Computed values

Within r²SCAN, Sc4Pd2AgIn (space group R-3m) is found to have a Sc–Ag nearest-neighbor distance of 2.85 angstrom, a Sc–Pd nearest-neighbor distance of 2.87 angstrom and a Sc–In nearest-neighbor distance of 2.97 angstrom.
Ag14AuBi (space group Amm2) was studied in r²SCAN, where its Ag–Ag nearest-neighbor distance equals 2.85 angstrom, its Ag–Au nearest-neighbor distance equals 2.93 angstrom and its Ag–Bi nearest-neighbor distance equals 2.94 angstrom.
Fe2CrTi3(PO4)6 (space group P1) was studied in r2SCAN+U, where its P–O nearest-neighbor distance equals 1.50 angstrom, its Ti–O nearest-neighbor distance equals 1.86 angstrom, its Cr–O nearest-neighbor distance equals 1.93 angstrom and its Fe–O nearest-neighbor distance equals 2.13 angstrom.
Hf5TaFe6 (space group Cmmm) was studied in r²SCAN, where its Ta–Fe nearest-neighbor distance equals 2.65 angstrom and its Hf–Fe nearest-neighbor distance equals 2.67 angstrom.